Calculated properties

With r²SCAN+rVV10 and r²SCAN, we obtain for monoclinic Al4(P2S6)3 [C2] a largest longitudinal e of 0.10 C/m², a largest longitudinal d of 1.1 pC/N, a largest shear d of 3.0 pC/N, a size of hydrostatic d of 0.4 pC/N, a largest longitudinal g of 12.7 mV m/N and a largest thickness coupling k2 of 0.1 %. Calculations on Cu2Al2Se3S [C2] with DFT-r2SCAN yield a largest longitudinal e of 0.12 C/m², a largest longitudinal d of 1.2 pC/N, a largest shear d of 1.9 pC/N, a size of hydrostatic d of 0.6 pC/N, a largest longitudinal g of 15.7 mV m/N and a largest thickness coupling k2 of 0.1 %. Calculations on orthorhombic sodium silver nitrite [Fdd2] with DFT-r2SCAN yield a largest longitudinal e of 0.06 C/m², a size of hydrostatic d of 1.8 pC/N, a largest thickness coupling k2 of 0.3 %, a largest clamped film e31f of 0.22 C/m² and a largest harvesting figure of 0.71 GPa. With r²SCAN+U and HSE06, we obtain for orthorhombic La3VO6 [Cmc2_1] a largest longitudinal e of 0.19 C/m², a largest longitudinal d of 1.8 pC/N, a largest shear d of 4.7 pC/N, a size of hydrostatic d of 2.0 pC/N, a largest longitudinal g of 10.0 mV m/N and a largest thickness coupling k2 of 0.1 %.